We ran DFT (r2SCAN) on Mg2SbAs3 (#36) (at p = 1.5 GPa) and found that its electron effective mass m* is 0.37 mₑ.
When Sr12Mn6O23 (#2) is calculated with r²SCAN+U, the electron effective mass m* is 0.59 mₑ.
We ran r²SCAN+rVV10 on Fr2EuCl4 (#139) and found that its electron effective mass m* is 0.40 mₑ.
We ran DFT-PBEsol on Cd3Zn2Se3STe (Cm) and found that its electron effective mass m* is 0.07 mₑ.
We ran r²SCAN+D3(BJ) on InMoO4F (C2/m) and found that its electron effective mass m* is 2.60 mₑ.
We ran HLE16 on In4Al3Sb7 (#160) (R3m ordering, 29% unlike pairs) (remark: doubtful: the gap is so narrow that the bands may be inverted) and found that its electron effective mass m* is 0.02 mₑ.
We ran vdW-DF-C09 on RbLiHfF6 (#149) and found that its electron effective mass m* is 0.59 mₑ.
We ran DFT (r2SCAN) on chalcopyrite zinc germanium diarsenide (#122) and found that its electron effective mass m* is 0.05 mₑ.
We ran hybrid DFT (HSE06) on TiPdPb (#216) and found that its electron effective mass m* is 0.69 mₑ.
When Cu2MgSnSe4 (Pmn21) is calculated with DFT (r2SCAN), the electron effective mass m* is 0.10 mₑ.
When SnSi5Ge4 (#44) is calculated with HSE12 (remark: doubtful), the electron effective mass m* is 0.25 mₑ.
We ran r²SCAN+U on LiCaNiF6 (#163) and found that its electron effective mass m* is 46.00 mₑ.